Simulation summary

tetragonal CaO4W [I41/amd, no. 141]; r2SCAN shifted to the HSE06 gap; zero-frequency electronic refractive index: 1.86; optical permittivity ε_opt: 3.45; index of refraction n for 589 nm light: 1.89; long-wavelength Δn: 0.083; birefringence Δn at 589 nm: 0.088; Abbe value: 41; vs observed: CaO4W (scheelite, I41/a): refractive index = 1.92 (at 589 nm, mean index), electronic permittivity = 3.65 (in the basal plane), size of the birefringence = 0.016 (single crystal, at 589 nm)
Li4Al3Si3O12Cl [P-43n]; r2SCAN shifted to the HSE06 gap; zero-frequency electronic refractive index: 1.53; optical permittivity ε_opt: 2.34; index of refraction n for 589 nm light: 1.54; Abbe value: 70; optical absorption edge at 1 μm⁻¹ (direct transitions only): 6.98 eV; calculated absorption onset relative to the band gap: 0.04 eV
orthorhombic Am3CmV4O16 [C222, no. 21]; r2SCAN shifted to the HSE06 gap; zero-frequency electronic refractive index: 2.05; optical permittivity ε_opt: 4.19; index of refraction n for 589 nm light: 2.10; long-wavelength Δn: 0.141; birefringence Δn at 589 nm: 0.150; Abbe value: 25
orthorhombic S; r2SCAN+rVV10 shifted to the HSE06 gap; zero-frequency electronic refractive index: 2.27; optical permittivity ε_opt: 5.17; index of refraction n for 589 nm light: 2.39; long-wavelength Δn: 0.296; birefringence Δn at 589 nm: 0.350; Abbe value: 14; vs observed: refractive index = 2.038 (native sulphur), size of the birefringence = 0.287 (sulphur, at 589 nm, gamma minus alpha)
monoclinic As2BCsRb2 [C2/c, no. 15]; r2SCAN+rVV10 shifted to the HSE06 gap; zero-frequency electronic refractive index: 2.22; optical permittivity ε_opt: 4.91; index of refraction n for 589 nm light: 2.52; long-wavelength Δn: 0.628; birefringence Δn at 589 nm: 1.055; optical absorption edge at 1 μm⁻¹ (direct transitions only): 2.57 eV
tetragonal Li2N4PV [I-4, no. 82]; r2SCAN shifted to the HSE06 gap; zero-frequency electronic refractive index: 2.40; optical permittivity ε_opt: 5.74; index of refraction n for 589 nm light: 2.53; long-wavelength Δn: 0.080; birefringence Δn at 589 nm: 0.085; Abbe value: 14
orthorhombic F6Fr2Th [Immm, no. 71]; r2SCAN shifted to the HSE06 gap+SOC; zero-frequency electronic refractive index: 1.54; optical permittivity ε_opt: 2.36; index of refraction n for 589 nm light: 1.55; long-wavelength Δn: 0.008; birefringence Δn at 589 nm: 0.009; Abbe value: 78
monoclinic I4MoOTl [C2, no. 5]; r2SCAN+U+rVV10 shifted to the HSE06 gap; zero-frequency electronic refractive index: 2.73; optical permittivity ε_opt: 7.47; index of refraction n for 589 nm light: 3.11; long-wavelength Δn: 0.249; birefringence Δn at 589 nm: 0.453; optical absorption edge at 1 μm⁻¹ (direct transitions only): 1.30 eV
tetragonal Cu2F11Sr [I4/mcm, no. 140]; r2SCAN shifted to the HSE06 gap; zero-frequency electronic refractive index: 1.97; optical permittivity ε_opt: 3.88; index of refraction n for 589 nm light: 2.26; long-wavelength Δn: 0.366; birefringence Δn at 589 nm: 0.631; optical absorption edge at 1 μm⁻¹ (direct transitions only): 2.53 eV
cubic Co4MgS8Zn [F-43m, no. 216]; r2SCAN shifted to the HSE06 gap; zero-frequency electronic refractive index: 2.99; optical permittivity ε_opt: 8.93; index of refraction n for 589 nm light: 3.37; optical absorption edge at 1 μm⁻¹ (direct transitions only): 2.61 eV; calculated absorption onset relative to the band gap: 0.77 eV; optical absorption edge at 10 μm⁻¹ (direct transitions only): 2.76 eV
Ba3In2O5Cl2 [I4/mmm]; r2SCAN shifted to the HSE06 gap; zero-frequency electronic refractive index: 1.92; optical permittivity ε_opt: 3.69; index of refraction n for 589 nm light: 1.96; long-wavelength Δn: 0.022; birefringence Δn at 589 nm: 0.026; Abbe value: 30
orthorhombic S2Sb2Se [Pnma, no. 62]; r2SCAN+rVV10 shifted to the HSE06 gap; zero-frequency electronic refractive index: 4.27; optical permittivity ε_opt: 18.2; index of refraction n for 589 nm light: 3.61; long-wavelength Δn: 2.184; birefringence Δn at 589 nm: 0.570; optical absorption edge at 1 μm⁻¹ (direct transitions only): 0.89 eV